{"compound": "MgCd3Te4", "space_group": "P21/m", "method": "GGA-PBEsol", "cell volume V [Å³]": 429.0, "number of formula units Z": 2}